r²SCAN shifted to the HSE06 gap run on Pr2SmN3 in No. 164 (remark: 4f levels left out) finished: theoretical excess of the optical onset over the energy gap = 0.13 eV, direct absorption onset at α = 10 μm⁻¹ = 0.76 eV, direct absorption coefficient at 589 nm = 24 per μm, ideal solar cell efficiency η (thickness L = 0.5 μm, direct absorption) = 16.5 %
r²SCAN run on CrRh2 in No. 194 finished: PDOS(EF) of chromium 3d orbitals per eV per atom of Cr = 0.58, PDOS(EF) of rhodium 4d orbitals per eV per atom of Rh = 0.72